Computed values

DFT-r2SCAN gives BaAu2Zn2 (P4/nmm) a mean net atomic charge of Ba from Bader analysis of 1.33 e, a mean net atomic charge of Au from Bader analysis of -0.95 e and a mean net atomic charge of Zn from Bader analysis of 0.28 e. r2SCAN+rVV10 gives As2K2Rb2Zn (R-3m) an energy above the convex hull of 6 meV/atom, a cohesive energy per atom of 2.17 eV per atom and a volumetric mass density of 2.93 g/cm³.